{"compound": "barium hafnium oxide (BaHf2O5)", "space_group": "C2/m", "system": "V_Hf defect, 4i, frac. coords. 0.29 0 0.13, growth conditions minimizing the defect's E_form", "method": "r²SCAN with HSE06 band edges", "midgap formation energy [eV]": -0.44}
{"compound": "ordered CdTe0.875Se0.125", "space_group": "F-43m", "system": "N_Te defect, 4a site, fractional coordinates 0, 0, 0, growth limit where the defect forms most readily", "method": "r²SCAN+rVV10 with HSE06 band edges", "midgap formation energy [eV]": 2.75}
{"compound": "AgCuHgSiSe4", "space_group": "I-4", "system": "Mg_Cu defect, at the chemical potential limit most favorable to the defect", "method": "r²SCAN with HSE06 band edges", "remark": "further charges may be stable", "midgap formation energy [eV]": 0.15}
{"compound": "Cs2Ni3S4", "space_group": "P63/mmc", "system": "Cs vacancy, in the growth that favours it most", "method": "r²SCAN+rVV10 with HSE06 band edges", "midgap formation energy [eV]": 0.45}
{"compound": "C11H10Cu2I2N2S", "space_group": "P-1", "system": "P on N's site, site 2i at 0.13 0.42 0.38, in equilibrium with the phases into which the crystal would decompose", "method": "r²SCAN+rVV10 with HSE06 band edges", "midgap formation energy [eV]": -0.02}
{"compound": "zinc monoarsenide (ZnAs)", "space_group": "Pbca", "system": "C_As defect, at the chemical potential limit most favorable to the defect", "method": "r²SCAN with HSE06 band edges", "midgap formation energy [eV]": 2.63}
{"compound": "aluminum arsenate (AlAsO4)", "space_group": "P3121", "system": "As_Al defect, at the chemical potential limit most favorable to the defect", "method": "r²SCAN with HSE06 band edges", "remark": "further charges may be stable", "midgap formation energy [eV]": 1.21}
{"compound": "RbH2I3O9", "space_group": "P1", "system": "interstitial H, in equilibrium with the phases into which the crystal would decompose", "method": "r²SCAN with HSE06 band edges", "midgap formation energy [eV]": 1.23}
{"compound": "calcium palladium oxide (Ca2PdO4)", "space_group": "Pbam", "system": "V_Ca defect, in equilibrium with the host's decomposition products", "method": "r²SCAN with HSE06 band edges", "midgap formation energy [eV]": 2.69}
{"compound": "silver tantalum oxide (Ag2Ta4O11)", "space_group": "R-3c", "system": "H_i defect, in equilibrium with the host's decomposition products", "method": "r²SCAN with HSE06 band edges", "midgap formation energy [eV]": 0.77}
{"compound": "Cu2P7", "space_group": "C2/m", "system": "O on P's site, site 8j at 0.12 0.34 0.17, in the growth that favours it most", "method": "r²SCAN with HSE06 band edges", "remark": "further charges may be stable", "midgap formation energy [eV]": 1.91}
{"compound": "monoclinic scandium oxide", "system": "Li_i defect, at the chemical potential limit most favorable to the defect", "method": "r²SCAN with HSE06 band edges", "remark": "further charges may be stable", "midgap formation energy [eV]": -0.43}